DFT results

| Crystal | Space group | Theory | Unit cell volume (16 atoms) [Å³] |
|---|---|---|---|
| Na₂AuH₅ | I4mm, no. 107 | DFT-r2SCAN | 198.6 |